Simulation summary

V2CoS4 (No. 12) | HSE06 | electron mass in the lightest direction 0.73 m_e | electron mass in the heaviest direction 2.3 m_e | electron density of states mass 0.89 m_e | effective density of conduction states at 300 K 2.1e+19 per cm³ | hole mass 0.91 m_e | hole mass in the lightest direction 0.62 m_e